Computed values

Calculations on conduction electrons in SbSeS5 [P1] with HSE06 + SOC yield a Seebeck coefficient α for a doping density of 1e+18/cm³ at room temperature of -552 uV/K, a Seebeck coefficient α for a doping density of 1e+19/cm³ at room temperature of -354 uV/K, a Seebeck coefficient α for a doping density of 1e+20/cm³ at room temperature of -161 uV/K and a Seebeck coefficient α for a doping density of 1e+21/cm³ at room temperature of -23 uV/K.
Calculations on MnSn5Br12 [C2/m] with r2SCAN+U+rVV10 shifted to the HSE06 gap yield a refractive index in the long-wavelength limit of 2.27, an ε_∞ of 5.17, a refractive index n (λ = 589 nm) of 2.41, a long-wavelength birefringence of 0.091, a refractive-index anisotropy at 589 nm of 0.104 and a ν_d of 12.
With r2SCAN, we obtain for MgPtCuIn [F-43m] a Re(ε) at 633 nm of -7.0 and an imaginary part of the dielectric function at 633 nm of 5.6.
Calculations on Mn on the Si site (Mn_Si) in amorphous SiN (atomic ratio Si:N = 42.9:57.1) (mean over sites) with HSE06 (remark: this method failed its lab check in oxides; a learned potential made the glass) yield an effective Hubbard U in charge state 0 of 1.02 eV and an effective Hubbard U in charge state -1 of 1.22 eV.